{"formula": "tetragonal Sc5Mg2Pt2In", "sg": "P4/mbm", "xc": "r2SCAN meta-GGA", "absorptive part of the interband relative permittivity at 0.5 eV": 84, "absorptive part of the interband relative permittivity at 0.75 eV": 37, "absorptive part of the interband relative permittivity at 1 eV": 31, "absorptive part of the interband relative permittivity at 1.25 eV": 21, "absorptive part of the interband relative permittivity at 1.5 eV": 15, "absorptive part of the interband relative permittivity at 2 eV": 15}